{"compound": "BaNiO₂", "space_group": "P3₁21", "method": "PET-OMat-S+D3(BJ) (machine-learned potential)", "volume of the unit cell (12 atoms) [Å³]": 203.2}
{"compound": "Zr₃Hg", "space_group": "Pm3̄n", "method": "GGA-PBE", "volume of the unit cell (Z = 2) [Å³]": 175.3, "volume per atom [Å³]": 21.91}